First-principles data

Task: estimate the r2SCAN with HSE06 band edges result for a Li_Ca center in NiCa₄O₆ [R3̄c] (site 6a at 0 0 0.25).
Answer: PL FWHM (300 K, electron capture, initial charge 0) 0.49 eV

Task: estimate the r2SCAN and HSE06 result for RuScBa₂O₆ [Fm3̄m].
Answer: low-frequency dielectric constant 30.3

Task: estimate the r2SCAN meta-GGA result for the cubic Laves phase Mg₂La(1 1 1) surface (terminated by a half layer of La, with 3 Mg beneath).
Answer: work function 2.96 eV

Task: estimate the r2SCAN meta-GGA result for YNiGe2 [Cmcm].
Answer: bare conduction-electron plasma energy E_p 4.60 eV, minimum Drude plasma frequency over polarization directions 3.62 eV, lowest plasmon frequency 16.50 eV, solar absorptance of an opaque sample 44 %, T_vis of a 10 nm film 28 % and spectral width of the indefinite-permittivity range 0.00 eV

Q: What does HSE06+SOC give for electrons in bridgmanite (MgSiO3) [Pnma]?
A: The peak thermoelectric power factor per relaxation time at room temperature is 2.7 ×10¹⁰ W/(m K² s), the peak thermoelectric power factor per relaxation time at 600 K is 7.5 ×10¹⁰ W/(m K² s) and the peak thermoelectric power factor per relaxation time at 900 K is 13 ×10¹⁰ W/(m K² s).

Q: What does DD-RSH-CAM give for a V_N center in Al₇BN₈ [Cm] (site 2a at 0.42 0 0.67)?
A: The acceptor level (0/-) above E_v is 5.08 eV, the acceptor level (0/-) below E_c is 0.89 eV, the double acceptor level (-/2-) above E_v is 5.74 eV and the double acceptor level (-/2-) below E_c is 0.22 eV.

Task: estimate the r2SCAN+rVV10 result for RuTlCs₂Cl₆ [Fm3̄m].
Answer: net magnetization 0.039 T

Task: estimate the r2SCAN meta-GGA result for Cs₂ZrI₆O₁₈ [R3̄].
Answer: maximum phonon frequency 871 cm^-1, phonon band center 321 cm^-1, Debye temperature θ_D from the average phonon frequency 615 K, widest gap in the phonon density of states 219 cm^-1, zero-point vibrational energy 59.6 meV per atom and specific isochoric heat capacity c_v at T = 298 K 0.377 kJ/(kg K)

Task: estimate the r2SCAN+U result for V₂Ni₂SrO₈ [I4₁cd].
Answer: mean local plus induced spin moment per Ni atom 2 μ_B

Q: What does r2SCAN meta-GGA give for Ni₄Ca₂SiP₃ [P4mm]?
A: The 3d-projected electron count per Ni site in the occupied bands is 8.9, the Ni 3d-band center vs. E_F (occupied states) is -2.29 eV, the 3p-projected electron count per Si site in the occupied bands is 3.3, the Si 3p-band center vs. E_F (occupied states) is -3.71 eV, the 3p-projected electron count per P site in the occupied bands is 4.0 and the P 3p-band center vs. E_F (occupied states) is -4.65 eV.

Task: estimate the r2SCAN+rVV10 with HSE06 band edges result for the KF (100)/MgCl₂ (0001) interface.
Answer: VBM of KF relative to MgCl₂ 1.23 eV and CBM of KF relative to MgCl₂ 2.63 eV

Q: What does r2SCAN meta-GGA give for Mn₂HfGe₂ [I4/mmm]?
A: The N_5d(E_F) of Hf in states/(eV·Hf atom) is 0.57, the N_3d(E_F) of Mn in states/(eV·Mn atom) is 0.66, the N_4s(E_F) of Ge in states/(eV·Ge atom) is 0.007 and the N_4p(E_F) of Ge in states/(eV·Ge atom) is 0.13.